First-principles data

rhombohedral La2Ni6Zn9Al2 (R-3m) was studied in r2SCAN, where its unit cell volume (hexagonal axes, Z = 3) equals 854.4 Å³.